DFT results

With r²SCAN with HSE06 band edges, we obtain for the point defect Ni_Ga in CaGa2S4 (Fddd) (site 32h at 0.12 0.26 0.75) a (+/0) defect level above the top of the valence band of 0.57 eV, a (+/0) defect level below the bottom of the conduction band of 3.38 eV, a (0/−) defect level above the top of the valence band of 1.28 eV, a (0/−) defect level below the bottom of the conduction band of 2.67 eV, a (−/2−) defect level above the top of the valence band of 3.30 eV and a (−/2−) defect level below the bottom of the conduction band of 0.65 eV.
With DD-RSH-CAM, we obtain for the point defect F_O in CrVO4-type InPO4 (Cmcm) (site 8f at 0 0.25 0.06) (remark: further charges may be stable) a (+/0) defect level above the top of the valence band of 5.82 eV, a (+/0) defect level below the bottom of the conduction band of 0.80 eV, a (0/−) defect level above the top of the valence band of 6.17 eV and a (0/−) defect level below the bottom of the conduction band of 0.46 eV.